crystal, symmetry, case, functional, remark, result, experimental value
AlNbPt6, No. 123, -, DFT-r2SCAN, -, interband ε2 (0.5 eV) 28; interband ε2 (0.75 eV) 40; interband ε2 (1 eV) 34; interband ε2 (1.25 eV) 33; interband ε2 (1.5 eV) 39; interband ε2 (2 eV) 33, -
Ta8NbW2, C2/m, -, DFT-r2SCAN, -, nearest neighbours (Ta–W) 2.75 Å; nearest neighbours (Ta–Nb) 2.78 Å, -
S3Sc6Se2, No. 12, -, DFT-r2SCAN, -, mean Bader basin volume (Sc) 13.8 Å³; mean Bader basin volume (Se) 29.5 Å³; mean Bader basin volume (S) 25.4 Å³, -
LiO2Ta, No. 194, -, DFT-r2SCAN, -, energy above hull 0.0 meV/atom; cohesive energy 6.39 eV/atom; density 9.63 g/cm³; formation energy with spin-orbit coupling -2.580 eV/atom, -
La3N6Nb2, No. 139, -, DFT-r2SCAN, without LO-TO splitting, top optical phonon 710 cm-1, -
Sc8Zr, No. 42, -, DFT-r2SCAN, -, site moments (Zr) -0.04 μB, -
AgF3Ni, No. 63, "(001) face, terminated by half a plane of AgF over F, from the bulk band edges", DFT-HSE06, -, surface electron affinity 4.22 eV, -
PON (phosphoryl nitride), No. 9, -, r²SCAN shifted to the HSE06 gap, -, refractive index at long wavelengths 1.79; electronic permittivity 3.21; refractive index at 589 nm 1.81; birefringence at long wavelengths 0.104; birefringence at 589 nm 0.112; Abbe number 57, -
Br8K6Pb, No. 148, -, r²SCAN+rVV10, -, field gradient Vzz (K) -0.64 ×10²¹ V/m²; field gradient's asymmetry (K) 0.76; quadrupole coupling size (K) 0.937 MHz; highest NQR line (K) 0.511 MHz; field gradient Vzz (Pb) 1.29 ×10²¹ V/m²; field gradient's asymmetry (Pb) 0.00, -
Bi4Ca8H2O, No. 139, -, r²SCAN shifted to the HSE06 gap with spin–orbit coupling, -, calculated onset above band gap 0.49 eV; onset of direct absorption at 10 per μm 2.12 eV; direct absorption at 589 nm 9.6 per μm; efficiency of an ideal solar cell 0.5 μm thick by direct absorption 18.1 %, -
NiTa3S6, P6322, "(10-11) surface, ending in S over S, Ta, S, S, Ta, S, S, Ta, S and Ni", DFT-r2SCAN, -, work function 5.21 eV, -
β-Al0.75In0.5Ga0.75O3/β-Ga2O3 heterojunction on β-Al0.75In0.5Ga0.75O3(001), -, -, a dielectric-dependent hybrid with spin–orbit coupling, -, electron barrier from the first layer into the second -0.150 eV; calculated first layer's gap 4.942 eV; calculated second layer's gap 4.797 eV, -
elpasolite Rb2KScF6, Fm-3m, -, DFT-r2SCAN, -, bulk over shear modulus 2.41; longitudinal sound speed 4.28 km/s; transverse sound speed 2.21 km/s; mean sound speed 2.48 km/s; Debye temperature 279 K; minimum lattice thermal conductivity 0.70 W/(m K), -
NaO3RbSe, No. 164, -, DFT-HSE06, -, calculated band gap 5.58 eV, -
Al2Co2Mn2PtRh, No. 115, -, DFT-r2SCAN, -, resistivity times mean free path along worst axis 17.7 ×10⁻¹⁶ Ω m²; spin polarisation of current 80 %, -
AlN (aluminium nitride), -, "-2.4% (11-20) biaxial strain, out-of-plane dimension fixed", HSE06+BSE, -, refractive index at 589 nm with excitons 2.183, "unstrained AlN (P63mc): refractive index 2.11 (at 1550 nm, 300 K)"
Mg2NiIn2, I41/amd, -, DFT-r2SCAN, -, resistivity times mean free path along worst axis 10.2 ×10⁻¹⁶ Ω m², -
AlGaTe2, No. 187, -, r²SCAN with spin–orbit coupling, "The undoped crystal's own electrons and holes change the coefficient by 10 μV/K or more up to 10¹⁸ per cm³ at 900 K, and the second set's often at heavier doping and lower temperature too. Those values hang on the gap, and on giving electrons and holes the same relaxation time. r2SCAN usually makes a gap too narrow. HSE06 gives these bands a gap of 1.10 eV", undoped conductivity over relaxation time (600 K) 0.0036 ×10¹⁸ per Ω m s; undoped conductivity over relaxation time (900 K) 0.073 ×10¹⁸ per Ω m s, -
SrCoRuGe2, I-4m2, "neutral Ru interstitial, 25-atom cell, from the pure elements", DFT-PBEsol, -, defect formation energy 2.19 eV, -
Bi3TeS2, P-3m1, -, r²SCAN+rVV10, -, shear modulus 17.8 GPa; Young's modulus 45.3 GPa; Poisson ratio 0.27; density 7.54 g/cm³; hydrostatic bulk modulus 28.2 GPa; universal anisotropy index 2.4, -
Ag3La2Pt2, No. 12, -, DFT-r2SCAN, -, bulk modulus 91 GPa, -
Al8Ba3Mg3, No. 71, -, DFT-r2SCAN, -, elastic constant (C44) 35.5 GPa; elastic constant (C55) 30.8 GPa; elastic constant (C66) 57.3 GPa, -
A-site-ordered perovskite CaCu3Mn4O12, -, -, r²SCAN+U, -, shear modulus 132 GPa; Young's modulus 330 GPa; Poisson ratio 0.25; density 5.72 g/cm³; hydrostatic bulk modulus 220 GPa; universal anisotropy index 0.11, -
CdB2O4 (cadmium metaborate), No. 66, -, DFT-HSE06, without LO-TO splitting, top optical phonon 1261 cm-1, -
V2WRu5, Pbam, -, DFT-r2SCAN, -, plasma frequency 3.10 eV; rms Fermi velocity 3.35 ×10⁵ m/s; resistivity times mean free path 18.7 ×10⁻¹⁶ Ω m²; lowest plasma frequency 2.96 eV; highest plasma frequency 3.30 eV; resistivity times mean free path along best axis 16.7 ×10⁻¹⁶ Ω m², -
Ag2TeSe2, C2/m, -, r²SCAN+rVV10, -, mean interband ε2 from 800 to 2500 nm 11, -
Ba3F2Mn2O14V4, No. 12, -, r²SCAN+U, -, energy above hull 0.0 meV/atom; density 4.49 g/cm³, -
CoGe2NiSi2, No. 160, +1% equibiaxial strain in (0001), vdW-DF2, -, density of states within about 0.2 eV of the Fermi level 0.265 states/eV per atom, -
GeO6Se2, No. 14, "oxygen-site nitrogen (N_{O}), 4e site (0.28, 0.16, 0.98)", r²SCAN with HSE06 band edges, -, unpaired electrons (charge +3) 0.00; unpaired electrons (charge +1) 0.00; unpaired electrons (charge 0) 1; unpaired electrons (charge -1) 0.00, -
AlGa2Mg2, No. 127, -, DFT-r2SCAN, -, reflectance (450 nm) 78 %; reflectance (550 nm) 74 %; reflectance (633 nm) 57 %; reflectance (650 nm) 54 %, -
GePdS3, No. 12, "sulfur vacancy (V_{S}), 4i site at (0.42, 0, 0.71)", r²SCAN+rVV10 with HSE06 band edges, -, zero phonon line (hole capture at charge -1) 1.73 eV; relaxation energy (hole capture at charge -1) 0.29 eV; mean phonon energy (hole capture at charge -1) 31 meV; lower bound on the Huang Rhys factor (hole capture at charge -1) 9.1; classical barrier to nonradiative capture (hole capture at charge -1) 1.83 eV; emission peak if radiative (hole capture at charge -1) 1.45 eV, -
Ca3MoO6, No. 14, -, DFT-r2SCAN, -, mean electron mass 1.40 m_e, -